LaAgSi (Immm) by DFT-r2SCAN -> La 5d partial density of states at the Fermi level per eV per La atom 0.38, La 4f partial density of states at the Fermi level per eV per La atom 0.031, Ag 4d partial density of states at the Fermi level per eV per Ag atom 0.023, Si 3p partial density of states at the Fermi level per eV per Si atom 0.075
PdSiS3 (C2/m) by DFT-HSE06 -> theoretical E_g^dir 2.63 eV
LaMn3Ti4O12 (Im-3) by r²SCAN+U -> free-carrier plasma frequency 1.63 eV, Fermi-surface rms average of v_F 2.77 ×10⁵ m/s, ρ_0 × λ 52.2 ×10⁻¹⁶ Ω m², spin polarisation of the current 100 %
LuNiAl2 (Cmcm) by DFT-r2SCAN -> Ni NQCC (absolute value) 11.0 MHz, max. NQR freq. (Ni) 5.51 MHz, main component V_zz of the EFG tensor at Al 2.02 ×10²¹ V/m², aluminum electric field gradient (EFG) asymmetry parameter 0.16, Al NQCC (absolute value) 7.16 MHz, max. NQR freq. (Al) 2.14 MHz
SrAuInGa2 (Imm2) by DFT-r2SCAN -> second-order elastic constant C44 32.6 GPa, second-order elastic constant C55 29.0 GPa, second-order elastic constant C66 30.1 GPa
PtCu5Zn6 (Cmmm) by DFT-r2SCAN -> heat of formation -0.19 eV/atom
SrRuRhSi2 (I-4m2) by DFT-PBEsol (remark: without LO-TO splitting) -> top zone-centre optical mode 381 cm^-1
KZnBe3F9 (P-6c2), (11-20) surface, ending in half a plane of Be2F4 over F, from the bulk band edges by DFT-r2SCAN -> surface ionization potential (IP) 9.42 eV
MnGeO (Pmn21) by DFT-r2SCAN -> per-atom electron population of the occupied Mn(3d) states 5.3, occupied Mn 3d band center relative to the Fermi level -3.04 eV, per-atom electron population of the occupied Ge(4s) states 1.5, occupied Ge 4s band center relative to the Fermi level -7.86 eV, per-atom electron population of the occupied Ge(4p) states 2.4, occupied Ge 4p band center relative to the Fermi level -3.47 eV
NbOICl2 (C2) by r²SCAN+rVV10 -> volume 26.0 A^3/atom
SrCoCuGe2 (I-4m2) by r²SCAN+SOC -> Co orbital magnetic moment (spin quantization axis along [1 −1 0]) 0.089 μB
YCuS2 (P-421m) by DFT-r2SCAN -> energy above the hull (EAH) 46 meV/atom, atomization energy per atom 5.04 eV/atom, mass per unit volume 4.38 g/cm3
KGeNbO5 (P21/c) by DFT-r2SCAN -> theoretical E_g^dir 3.62 eV, theoretical E_g^SOC 3.57 eV
C6H5AlO6P2 (P21/c) by r²SCAN+rVV10 -> hole eff. mass (13° from a) 4.5 m0, effective mass of holes at 13° to the ab-plane normal 9.2 m0, effective hole mass parallel to b 27 m0
TeO3 (P6322), Ta replacing Te, 1 in every 12 substituted by DFT-PBEsol -> total spin magnetic moment of the cell 0.994 μB, maximum atom-resolved spin moment 0.070 μB
V6GePb (Pm-3), at a pressure of 6 GPa by DFT-r2SCAN -> volume 14.0 A^3/atom
Fr2S2 (Immm) by r²SCAN+rVV10 -> main component V_zz of the EFG tensor at Fr -8.85 ×10²¹ V/m², francium electric field gradient (EFG) asymmetry parameter 0.52, main component V_zz of the EFG tensor at S 27.4 ×10²¹ V/m², sulfur electric field gradient (EFG) asymmetry parameter 0.05, S NQCC (absolute value) 46.0 MHz, max. NQR freq. (S) 23.0 MHz
C4H6O2 (Fdd2), at a pressure of 2 GPa by HSE06+BSE -> binding energy of the lowest Q = 0 exciton 2.278 eV, refractive index at 589 nm including excitonic effects 1.666
Ba3Ga2Ge2 (Immm), using the Ba3Al2Ge2 cell parameters by DFT-r2SCAN -> θ_D from the mean sound velocity 219.1 K
amorphous GaScO3 on 4H-SiC by DFT-r2SCAN (remark: a learned potential made the glass) -> mass density of the insulator 4.234 g/cm3, insulator's high-frequency relative permittivity ε_∞ 3.668
CdS (R3m), electrons by HSE06+SOC -> Seebeck coefficient α for a doping density of 1e+18/cm³ at 600 K -362 μV/K, Seebeck coefficient α for a doping density of 1e+19/cm³ at 600 K -177 μV/K, Seebeck coefficient α for a doping density of 1e+20/cm³ at 600 K -56 μV/K
Mg30ZnNiO32 (P4/mmm) by r²SCAN+U and HSE06 -> position of the strongest infrared absorption band 396 cm^-1, I_IR of the strongest band 21007 km/mol, total infrared intensity 38048 km/mol, highest polar LO phonon frequency 714 cm^-1
Zr6FeBi2 (P-62m) by DFT-PBEsol -> bulk modulus K 114 GPa
6H-ZnS, 600 K by DFT-r2SCAN -> median mean free path of heat-carrying phonons 120 nm, κ-weighted median phonon speed 2.7 km s⁻¹, median relaxation time of heat-carrying phonons 43 ps